DFT results

Calculations on a Si(Al) center in Sr2TbAlSe5 in Cmc2_1, orthorhombic (at the chemical potential limit most favorable to the defect) with r²SCAN+rVV10 with HSE06 band edges yield a defect formation energy of the +1 charge state for EF at the valence band edge of -0.88 eV and a defect formation energy of the -1 charge state for EF at the valence band edge of 3.01 eV.